First-principles data

According to PBEsol, Au2In (P6_3/mmc) has a unit cell volume (Z = 2) of 113.3 Å³.
At the PET-MAD-S 1.6 (machine-learned potential) level, Y2SSe2 (C2/m) shows a unit cell volume of 553.5 Å³, a number of atoms in the cell of 20 and a volume per atom of 27.67 Å³.
According to r2SCAN+rVV10, K2DyTmTe4 (P2/m) has a unit-cell volume of 275.0 Å³ and a number of atoms in the cell of 8.
According to vdW-DF3-opt2, C16 Zr2Ni has a unit cell volume of 215.6 Å³ and a number of formula units Z of 4.
According to PET-OMAD-S (machine-learned potential), Tl2YBiS4 (P2/m) has a unit-cell volume (Z = 1) of 205.0 Å³ and a volume per atom of 25.63 Å³.
At the vdW-DF3-opt1 level, ZrRh3Ge2 (P6_3/mmc) shows a cell volume V (12 atoms) of 182.0 Å³ and a volume per atom of 15.17 Å³.
According to PET-OMAD-S (machine-learned potential), Ca2CuAl7 (P4mm) has a unit cell volume (10 atoms) of 195.7 Å³.
According to PBEsol, LaYV2O8 (I-4m2) has a volume of the conventional unit cell (Z = 2) of 337.3 Å³ and a volume per atom of 14.05 Å³.